Calculated properties

Calculations on t-triiron boride (I4̄) with DFT-r2SCAN yield a mean coefficient of linear thermal expansion at 100 K of 4.5 10⁻⁶/K, a mean coefficient of linear thermal expansion at 200 K of 8.4 10⁻⁶/K, a mean coefficient of linear thermal expansion at 300 K of 10.0 10⁻⁶/K, a mean coefficient of linear thermal expansion at 400 K of 10.8 10⁻⁶/K, a mean coefficient of linear thermal expansion at 500 K of 11.1 10⁻⁶/K and a mean coefficient of linear thermal expansion at 700 K of 11.5 10⁻⁶/K.

Calculations on cubic Ir7 Sc4 Si6 (Im3̄m) with DFT-r2SCAN yield a mean coefficient of linear thermal expansion at 100 K of 4.6 10⁻⁶/K, a mean coefficient of linear thermal expansion at 200 K of 7.0 10⁻⁶/K, a mean coefficient of linear thermal expansion at 300 K of 7.7 10⁻⁶/K, a mean coefficient of linear thermal expansion at 400 K of 8.1 10⁻⁶/K, a mean coefficient of linear thermal expansion at 500 K of 8.2 10⁻⁶/K and a mean coefficient of linear thermal expansion at 700 K of 8.4 10⁻⁶/K.

With DFT-r2SCAN, we obtain for Ni20Ga3B6 (Fm-3m) a mean coefficient of linear thermal expansion at 1000 K of 11.8 10⁻⁶/K and a mean coefficient of linear thermal expansion at 1300 K of 12.0 10⁻⁶/K.

With DFT-r2SCAN, we obtain for cubic Cu3 Ni1 (Pm3̄m) a mean coefficient of linear thermal expansion at 1000 K of 14.6 10⁻⁶/K.

As measured, InP (F-43m) has a linear thermal expansion coefficient of 4.6 10⁻⁶/K (sphalerite, 300 K). With r²SCAN+rVV10, we obtain for zinc-blende indium phosphide a mean coefficient of linear thermal expansion at 100 K of 0.8 10⁻⁶/K, a mean coefficient of linear thermal expansion at 200 K of 3.4 10⁻⁶/K, a mean coefficient of linear thermal expansion at 300 K of 4.3 10⁻⁶/K, a mean coefficient of linear thermal expansion at 400 K of 4.7 10⁻⁶/K, a mean coefficient of linear thermal expansion at 500 K of 4.9 10⁻⁶/K and a mean coefficient of linear thermal expansion at 700 K of 5.1 10⁻⁶/K.

With DFT-r2SCAN, we obtain for AlTaO4 (Pbcn) a mean coefficient of linear thermal expansion at 100 K of 1.1 10⁻⁶/K, a mean coefficient of linear thermal expansion at 200 K of 3.1 10⁻⁶/K, a mean coefficient of linear thermal expansion at 300 K of 4.5 10⁻⁶/K, a mean coefficient of linear thermal expansion at 400 K of 5.3 10⁻⁶/K, a mean coefficient of linear thermal expansion at 500 K of 5.8 10⁻⁶/K and a mean coefficient of linear thermal expansion at 700 K of 6.3 10⁻⁶/K.

Calculations on tetragonal spinel manganese(II,III) oxide with r²SCAN+U yield a mean coefficient of linear thermal expansion at 1000 K of 8.8 10⁻⁶/K.

With DFT-r2SCAN, we obtain for rhombohedral Bi1 O3 Y1 (R3c) a mean coefficient of linear thermal expansion at 1000 K of 1.4 10⁻⁶/K and a mean coefficient of linear thermal expansion at 1300 K of 1.4 10⁻⁶/K.